DFT results

α-Bi2O3 in P21/c, +0.8% biaxial strain in the (001) plane
functional: r²SCAN
longest Bi bond length in the first coordination shell: 2.829 Å
strain component in the direction normal to (001): -0.393 %